DFT results

HSE06 + spin-orbit coupling predicts that holes in β-SnSe in Cmcm has a thermoelectric power at room temperature and a carrier density of 1e+18 cm⁻³ of 310 uV/K, a thermoelectric power at room temperature and a carrier density of 1e+19 cm⁻³ of 148 uV/K, a thermoelectric power at room temperature and a carrier density of 1e+20 cm⁻³ of 78 uV/K and a thermoelectric power at room temperature and a carrier density of 1e+21 cm⁻³ of 23 uV/K.

r2SCAN + spin-orbit coupling gives holes in BiCuOSe in P4/nmm (remark: The undoped crystal's own electrons and holes change the coefficient by 10 μV/K or more up to 10¹⁸ per cm³ at 300 K, up to 10²⁰ at 600 K and up to 10²⁰ at 900 K, and the second set's often at heavier doping and lower temperature too. Those values, of which some even have their sign reversed, hang on the gap, and on giving electrons and holes the same relaxation time. r2SCAN usually makes a gap too narrow. HSE06 gives these bands a gap of 0.72 eV) a thermoelectric power at room temperature and a carrier density of 1e+18 cm⁻³ of 428 uV/K, a thermoelectric power at room temperature and a carrier density of 1e+19 cm⁻³ of 461 uV/K, a thermoelectric power at room temperature and a carrier density of 1e+20 cm⁻³ of 273 uV/K and a thermoelectric power at room temperature and a carrier density of 1e+21 cm⁻³ of 110 uV/K.

r2SCAN + spin-orbit coupling predicts that p-type conduction in Na2 Se2 in P6_3/mmc (remark: The undoped crystal's own electrons and holes change the coefficient by 10 μV/K or more up to 10¹⁸ per cm³ at 600 K and up to 10¹⁹ at 900 K, and the second set's often at heavier doping and lower temperature too. Those values, of which some even have their sign reversed, hang on the gap, and on giving electrons and holes the same relaxation time. r2SCAN usually makes a gap too narrow. HSE06 gives these bands a gap of 1.27 eV) has a thermoelectric power at room temperature and a carrier density of 1e+18 cm⁻³ of 481 uV/K, a thermoelectric power at room temperature and a carrier density of 1e+19 cm⁻³ of 292 uV/K, a thermoelectric power at room temperature and a carrier density of 1e+20 cm⁻³ of 160 uV/K and a thermoelectric power at room temperature and a carrier density of 1e+21 cm⁻³ of 93 uV/K.

HSE06 + spin-orbit coupling gives negative charge carriers (e⁻) in tetragonal Rb2KInF6 a thermoelectric power at room temperature and a carrier density of 1e+18 cm⁻³ of -417 uV/K, a thermoelectric power at room temperature and a carrier density of 1e+19 cm⁻³ of -226 uV/K and a thermoelectric power at room temperature and a carrier density of 1e+20 cm⁻³ of -75 uV/K.